First-principles data

Formula, Symmetry, Case, Method, Remark, Result
MnSr3N3, P63/m, +0.5% biaxial strain parallel to (0001), DFT-r2SCAN, -, "density of states within about 0.4 eV of the Fermi level 0.404 states/eV per atom; largest spin moment on one atom 1.395 μB; energy relative to the unstrained cell 0.119 meV/atom; mean in-plane stress, positive in tension 0.531 GPa"
Ni2LaBa, Amm2, -, DFT-r2SCAN, -, field gradient Vzz (Ba) 6.29 ×10²¹ V/m²; field gradient's asymmetry (Ba) 0.87; quadrupole coupling size (Ba) 35.9 MHz; highest NQR line (Ba) 20.1 MHz; field gradient Vzz (La) 11.3 ×10²¹ V/m²; field gradient's asymmetry (La) 0.42
M-type lutetium tantalate, -, -, GW (G0W0@r2SCAN), -, computed band gap 6.35 eV
Zn4CoZr, Pmma, -, DFT-r2SCAN, -, elastic constant (C44) 43.5 GPa; elastic constant (C55) 59.8 GPa; elastic constant (C66) 94.7 GPa
In2CaP2, P63/mmc, "Si_{P} defect, at the allowed chemical potentials that minimize its formation energy", r2SCAN with HSE06 band edges, -, formation energy with Fermi level at valence band top (charge 0) 0.85 eV; formation energy with Fermi level at valence band top (charge -1) 0.86 eV
TbOsB4, Pbam, -, DFT-r2SCAN, -, mean interband ε2 from 800 to 2500 nm 20
NbNa3Se4, P-43m, -, r2SCAN+rVV10, -, energy above hull 109 meV/atom; cohesive energy 3.67 eV/atom; density 2.25 g/cm³
Cd3ZnBa2O6, C2, -, DFT-r2SCAN, doubtful: the cell and its end members may not have kept one structure, energy of mixing from BaZn2O3 and BaCd2O3 in the Immm structure 15.54 meV/atom
Gd3Ag2Al7, R-3m, -, DFT-r2SCAN, -, states at the Fermi level 0.34 per eV per atom
CaAg2Ga, Pnma, (001) surface, DFT-r2SCAN, -, surface energy 0.91 J/m²
MgSrO2, P3121, -, DFT-r2SCAN, -, magnetic moment 0.00 μB per atom
Ni2YSi, P63/mmc, -, DFT-r2SCAN, -, colour CIELAB (L*) 77; colour CIELAB (a*) -2; colour CIELAB (b*) 11; colour CIELAB (C*) 11
CuInO, P21/m, -, DFT-PBEsol, -, density of states within about 0.4 eV of the Fermi level 0.180 states/eV per atom
La4N2Te3, Pnma, 300 K, r2SCAN+rVV10, -, lattice thermal conductivity (a) 1.2 W/(m K); lattice thermal conductivity (b) 1.8 W/(m K); lattice thermal conductivity (c) 1.3 W/(m K)
Ra2CdO3, C2/c, -, DFT-HSE06, -, computed band gap 2.97 eV
Ag2GeP2, I-42d, -, DFT-r2SCAN, -, states at the Fermi level 0.005 per eV per atom